Q: What does r2SCAN+U give for Fe17O18 in P-1?
A: The unit cell volume is 362.2 Å³ and the number of atoms in the cell is 35.

Q: What does DFT (r2SCAN) give for trigonal Ga<sub>2</sub>AlNAs<sub>2</sub> in P3m1?
A: The unit cell volume (Z = 2) is 225.4 Å³ and the volume per atom is 18.78 Å³.

Q: What does SevenNet-l3i5 (machine-learned potential) give for shandite-type Ni<sub>3</sub>Sn<sub>2</sub>S<sub>2</sub> in R-3m?
A: The unit cell volume (hexagonal axes) is 354.7 Å³, the number of formula units Z is 3 and the volume per atom is 16.89 Å³.

Q: What does DFT (PBEsol) give for hexagonal Gd2O2S in P-3m1?
A: The unit cell volume (Z = 1) is 83.25 Å³.

Q: What does DFT (r2SCAN) give for tetragonal W<sub>5</sub>B<sub>2</sub>S in I4/mcm?
A: The unit cell volume is 398.4 Å³ and the number of formula units Z is 4.

Q: What does rVV10 give for CuAuC8N6 in Cm (remark: doubtful: it relaxed to a cell whose proportions differ from the given one's by over 8%)?
A: The unit cell volume (Z = 2) is 470.5 Å³ and the volume per atom is 14.70 Å³.

Q: What does DFT (r2SCAN) give for trigonal FeNi<sub>3</sub>Al<sub>2</sub> in P-3m1?
A: The unit cell volume (6 atoms) is 69.78 Å³.

Task: estimate the MS0 result for α-elemental tin in Fd-3m.
Answer: unit cell volume 279.3 Å³ and number of atoms in the cell 8

Task: estimate the SCAN+rVV10 result for tetragonal Ag<sub>2</sub>InBSe<sub>4</sub> in I-4.
Answer: unit cell volume 368.0 Å³, number of formula units Z 2 and volume per atom 23.00 Å³

Q: What does PET-OMat-S (machine-learned potential) give for In2Ga5N7 in I-4m2?
A: The unit cell volume (Z = 2) is 361.3 Å³.

Q: What does PBE+D3(BJ) give for monoclinic Al<sub>3</sub>B<sub>5</sub>As<sub>8</sub> in Pm?
A: The unit cell volume is 274.0 Å³, the number of atoms in the cell is 16 and the volume per atom is 17.12 Å³.

Task: estimate the r2SCAN+U result for orthorhombic NaV<sub>2</sub>O<sub>4</sub> in Pmc2<sub>1</sub>.
Answer: unit cell volume 283.4 Å³ and number of formula units Z 4

Task: estimate the DFT (PBEsol) result for perovskite lanthanum titanium trioxide in Pnma.
Answer: unit cell volume 241.1 Å³ and number of formula units Z 4

Q: What does r2SCAN+rVV10 give for tetragonal SrSnTe<sub>2</sub> in P4/mmm?
A: The unit cell volume is 138.4 Å³ and the number of atoms in the cell is 4.

Q: What does r2SCAN+U give for tetragonal Sr<sub>2</sub>Mn<sub>2</sub>AsF<sub>5</sub> in I4mm?
A: The unit cell volume (20 atoms) is 344.4 Å³.

Task: estimate the DFT (PBEsol) result for tetragonal MoWSi<sub>4</sub> in P4/nmm.
Answer: unit cell volume 160.0 Å³, number of formula units Z 2 and volume per atom 13.34 Å³